Calculated properties

At the vdW-DF-cx level, RuPd2NiGe2 [P-4m2, tetragonal] shows a conventional cell volume of 86.50 Å³ and a number of formula units Z of 1.
According to PBE+D3(BJ), BiSb3Te6 [R3m, rhombohedral] has a unit cell volume (hexagonal axes, Z = 3) of 959.9 Å³.
According to PET-OMAD-S (machine-learned potential), BaYPd4 [F-43m, cubic] has a cell volume V (Z = 4) of 465.0 Å³ and a volume per atom of 19.37 Å³.
According to r2SCANh, Ge2Te5 [C2/m, monoclinic] has a volume of the unit cell (Z = 2) of 467.2 Å³.